compound; symmetry; method; result; experiment
Li2SrMgP2; P2/m; HSE06; computed smallest direct gap 1.82 eV; -
pyrochlore Cd2Nb2O7; -; HSE06; computed smallest direct gap 4.01 eV; -
Zn3SiAs2Te2; C2; HSE06; computed smallest direct gap 1.66 eV; -
TlScS2; P6_3/mmc; HSE06; computed smallest direct gap 2.86 eV; -
LiMgAlF6; P4_2nm; HSE06; "computed smallest direct gap 10.00 eV; crystal density 3.13 g/cc; E_hull (compound itself excluded from the hull) -4 meV per atom"; -
LiCH3S; P21/m; HSE06; computed smallest direct gap 3.71 eV; -
AgFeF4; Cmcm; r2SCAN+U; computed smallest direct gap 1.92 eV; -
MgInCl3; R-3; HSE06; computed smallest direct gap 3.88 eV; -
Li3AlF6; R-3c; HSE06; computed smallest direct gap 9.58 eV; -
AgBiO2; P2_1/m; HSE06; computed smallest direct gap 2.95 eV; -
TaOI3; C2/m; HSE06; computed smallest direct gap 1.81 eV; -
LaZnNTe; Pna2_1; HSE06; computed smallest direct gap 2.10 eV; -
Tl3LuO4; P3m1; HSE06+D3; "computed smallest direct gap 1.82 eV; crystal density 10.87 g/cc"; -
LiNi2FeO4; Pmm2; r2SCAN+U; computed smallest direct gap 1.61 eV; -
K3Pd(CN)3; P-62m; HSE06; computed smallest direct gap 2.92 eV; -
LaLuO3; Pnma; HSE06; computed smallest direct gap 6.37 eV; optical gap 5.6 eV (perovskite)
PbGeTeO6; P312; r2SCANh; "computed smallest direct gap 3.91 eV; computed band gap including spin-orbit coupling 3.43 eV; crystal density 6.82 g/cc; E_hull (compound itself excluded from the hull) -33 meV per atom"; -
B3O3N; R32; HSE06; computed smallest direct gap 5.99 eV; -
KI2O5F; Pc; r2SCAN; computed smallest direct gap 3.73 eV; -
Pb2HgO2Cl2; C2/m; HSE06; "computed smallest direct gap 3.75 eV; crystal density 7.41 g/cc; E_hull (compound itself excluded from the hull) -40 meV per atom"; -
CsCoWCl6; P-6m2; r2SCAN+U+rVV10; computed smallest direct gap 2.78 eV; -
Rb2Pd3S4; Fmmm; HSE06; computed smallest direct gap 2.33 eV; -
KCaLaWO6; F-43m; HSE06; computed smallest direct gap 4.11 eV; -
B4AsP3; I-42m; HSE06; computed smallest direct gap 2.06 eV; -